Calculated properties

compound  symmetry  theory  result
hexagonal BaBeB$_{4}$O$_{8}$  P6$_{3}$mc, no. 186  r2SCAN  unit cell volume (28 atoms) 266.6 Å³
Li2MgCl4  Cmc21  PBEsol  unit cell volume (Z = 4) 656.9 Å³
tetragonal KBiHf$_{2}$Se$_{6}$  P4/mmm, no. 123  MACE-MPA-0 (machine-learned potential)  unit cell volume (Z = 1) 280.7 Å³
Co5Ir2Ga  Cmmm  r2SCAN  unit cell volume (Z = 2) 200.0 Å³
NaCuC2  P4/mmm  rev-vdW-DF2  unit cell volume 68.42 Å³; number of formula units Z 1; volume per atom 17.10 Å³
monoclinic NiCu$_{2}$Ag$_{2}$  Cm, no. 8  r2SCAN  unit cell volume (10 atoms) 135.5 Å³; volume per atom 13.55 Å³
TaCoNi2  I-4m2  SevenNet-l3i5 (machine-learned potential)  unit cell volume 99.20 Å³; number of atoms in the cell 8
hexagonal ZrNi$_{2}$Sn  P6$_{3}$/mmc, no. 194  SevenNet-l3i5 (machine-learned potential)  unit cell volume 130.2 Å³; number of atoms in the cell 8
tetragonal TiPtFeAl  I-4m2, no. 119  r2SCAN  unit cell volume 110.7 Å³; number of atoms in the cell 8
monoclinic Pd$_{5}$Au  C2/m, no. 12  HSE06  unit cell volume (12 atoms) 184.6 Å³; volume per atom 15.39 Å³
monoclinic Hf$_{2}$IrPd  C2/m, no. 12  r2SCAN  unit cell volume 292.0 Å³; number of atoms in the cell 16
monoclinic AlI$_{2}$Br  C2/m, no. 12  r2SCAN+D4  unit cell volume (Z = 4) 655.5 Å³